First-principles data

1. 3R-silver gallium oxide: PET-MAD-S 1.6 (machine-learned potential) mean lattice thermal conductivity at 300 K 22.15 W/(m K), lattice thermal conductivity across the c axis at 300 K 19.89 W/(m K), lattice thermal conductivity along the c axis at 300 K 26.65 W/(m K), mean lattice thermal conductivity at 300 K with a single isotope of each element 22.42 W/(m K)
2. Ti(10-10)/PbZrO3(011) interface: r²SCAN+rVV10 (remark: this method failed a lab check: work of separation) work of separation 3.41 J/m²